SiGe$_3$ (space group P$\bar{4}$m2) by DFT (PBEsol) => cell volume V 88.77 Å³, number of formula units Z 1